DFT results

We ran bond-order (force field) on rhombohedral CdZn7Te8 [R3m] and found that its unit cell volume (hexagonal axes) is 1350 Å³, its number of formula units Z is 3 and its volume per atom is 28.12 Å³.
When Li2LaGaS4 [I-42m] is calculated with HSE06, the volume of the unit cell is 318.2 Å³ and the number of formula units Z is 2.
We ran r2SCAN on monoclinic distrontium stannate [P2_1/m] and found that its unit cell volume is 249.9 Å³, its number of formula units Z is 2 and its volume per atom is 17.85 Å³.
We ran PBE on γ′-TaCo3 and found that its unit cell volume is 47.97 Å³ and its number of atoms in the cell is 4.
When trigonal AuNiPdIn [P3m1] is calculated with PBEsol, the volume of the unit cell is 63.32 Å³ and the number of formula units Z is 1.
We ran r2SCANh on chalcopyrite Ga0.5Al0.5P and found that its conventional cell volume (16 atoms) is 325.6 Å³.
We ran PET-OMat-S (machine-learned potential) on trigonal IrAl [P3m1] and found that its unit cell volume (Z = 3) is 87.91 Å³ and its volume per atom is 14.65 Å³.
We ran HSE06 on monoclinic Hf3Ta2O11 [P2_1/c] and found that its unit-cell volume is 666.2 Å³ and its number of formula units Z is 4.
When tetragonal LaPtSb [I4_1md] is calculated with PBEsol, the cell volume V is 301.6 Å³ and the number of atoms in the cell is 12.
When VPd2 [Immm] is calculated with SevenNet-l3i5 (machine-learned potential), the unit cell volume (6 atoms) is 87.24 Å³.
When Pt3ZnSb2 [Cmcm] is calculated with HSE06, the conventional cell volume (24 atoms) is 463.5 Å³.
We ran r2SCAN+U on Fe7O10 [C2/m] and found that its cell volume V is 377.4 Å³, its number of formula units Z is 2 and its volume per atom is 11.10 Å³.
We ran PBE on monoclinic Mo3FeN4 [P2/m] and found that its unit cell volume is 78.57 Å³, its number of atoms in the cell is 8 and its volume per atom is 9.821 Å³.
We ran MACE-MPA-0 (machine-learned potential) on tetragonal GdSCl [P4/nmm] and found that its cell volume V (Z = 2) is 130.9 Å³.
We ran LDA on MoFe2B4 [Immm] and found that its volume of the unit cell (Z = 2) is 111.4 Å³.
We ran PBEsol on cementite-type trinickel carbide and found that its unit-cell volume is 143.6 Å³ and its number of formula units Z is 4.
When cubic ThRu2 [Fd-3m] is calculated with PBEsol, the unit cell volume is 433.7 Å³ and the number of atoms in the cell is 24.
When ZrTi2VSi8 [Pmm2] is calculated with LDA, the unit-cell volume is 167.4 Å³ and the number of formula units Z is 1.
We ran r2SCAN on cubic quadruple perovskite CaMn7O12 and found that its volume of the unit cell (Z = 2) is 398.4 Å³.
We ran PBEsol on orthorhombic Ti4Ru3Ag [Pmmm] and found that its unit cell volume (Z = 1) is 117.6 Å³ and its volume per atom is 14.69 Å³.
When Ag8GeS6 [Pna21] is calculated with r2SCAN0, the volume of the conventional unit cell is 1216 Å³ and the number of atoms in the cell is 60.
When cubic nickel sulphide [Fm-3m] is calculated with PBE, the volume of the unit cell is 106.2 Å³, the number of formula units Z is 4 and the volume per atom is 13.27 Å³.
We ran r2SCAN on monoclinic RuCo2Ni2 [C2/m] and found that its cell volume is 113.6 Å³, its number of atoms in the cell is 10 and its volume per atom is 11.36 Å³.
We ran PBE on monoclinic LaYTa2O8 [C2] and found that its unit cell volume (24 atoms) is 318.0 Å³.